Q: What does r²SCAN give for YSc2Pd2 (space group No. 127)?
A: The partial DOS of Y 4d states at E_F per eV and Y atom is 1.20, the partial DOS of Sc 3d states at E_F per eV and Sc atom is 0.94 and the partial DOS of Pd 4d states at E_F per eV and Pd atom is 0.13.

Task: estimate the r²SCAN result for Y2TeSeF2 (space group C2/m) (+0.5% biaxial strain in the (010) plane) (remark: doubtful).
Answer: ε_∞ (isotropic average) 5.766 and static refractive index n(0) averaged over directions 2.401

Q: What does HSE give for InSbSi2Te6 (space group P312)?
A: The calculated smallest valence-to-conduction band separation at the same k-point is 1.32 eV and the bandgap calculated with spin–orbit coupling (SOC) is 0.44 eV.

Q: What does r2SCAN and r2SCAN+rVV10 give for NbOBr3 (space group P-421m) (remark: signs depend on the cell's orientation)?
A: The ionic part of the EO coefficient r63 is -0.68 pm/V and the ionic part of the EO coefficient r41 is -0.44 pm/V.

Q: What does r2SCAN+rVV10 give for La5SbSe4 (space group No. 139)?
A: The C_abs/V of a small sphere in water (400–700 nm) is 20 μm²/μm³ and the C_abs/V of a small sphere in water (700–1350 nm) is 24 μm²/μm³.

Task: estimate the r²SCAN result for CaReF6 (space group No. 148) (remark: without LO-TO splitting).
Answer: top zone-centre optical mode 669 cm^-1

Task: estimate the r2SCAN+rVV10 with HSE06 band edges result for Li on Mg's site in RbMgAsI6 (space group P312) (remark: further charges may be stable).
Answer: number of unpaired electrons per defect of charge 0 1 and number of unpaired electrons per defect of charge -1 0.00

Task: estimate the HSE result for BaV3NS4 (space group Pmmn).
Answer: average volume per atom 18.9 A^3/atom

Q: What does r²SCAN give for Sr2Ge2Si (space group No. 12)?
A: The C_abs/V of a small sphere in water (400–700 nm) is 13 μm²/μm³ and the C_abs/V of a small sphere in water (700–1350 nm) is 7.3 μm²/μm³.

Task: estimate the GGA-PBEsol result for La2AsSb (space group No. 74).
Answer: mass density 6.348 g/cm^3, average distance from each atom to its closest neighbor 3.110 Å, lattice parameter a 8.875 Å, b-axis lattice constant 12.57 Å and c-axis length 8.903 Å

Q: What does SevenNet-l3i5 (machine-learned potential) give for La2MgO2 (space group No. 139)?
A: The average volume per atom is 24.4 A^3/atom.

Q: What does HSE06 with spin–orbit coupling give for the In0.9375Ga0.0625As/In0.25Ga0.75Sb heterojunction, (001) orientation, at the in-plane lattice constant of AlSb?
A: The conduction band lineup (In0.25Ga0.75Sb measured from In0.9375Ga0.0625As) is 0.749 eV, the valence band lineup (In0.9375Ga0.0625As measured from In0.25Ga0.75Sb) is -0.549 eV, the calculated band gap of In0.9375Ga0.0625As is 0.146 eV and the calculated band gap of In0.25Ga0.75Sb is 0.346 eV.